DFT results

| Compound | Space group | Theory | Total spin magnetic moment with spin-orbit coupling [μB per formula unit] |
|---|---|---|---|
| Cs<sub>4</sub>TlPu<sub>3</sub>O<sub>12</sub> | I4/mmm | r²SCAN+U | 2.89 |